{"compound": "orthorhombic Cu2Cr3TaS8", "space_group": "Pmna, no. 53", "method": "r2SCAN", "calculated minimum direct band gap [eV]": 0.26, "calculated band-gap energy (incl. SOC) [eV]": 0.21}
{"compound": "tetragonal Fe5B2Si", "space_group": "I4/mcm, no. 140", "method": "r2SCAN+rVV10", "electronic DOS in a window of about ±0.4 eV centered on the Fermi energy [states/eV per atom]": 0.537, "DOS spin polarization near E_F [%]": -41.63, "maximum local spin moment [μ_B]": 2.593}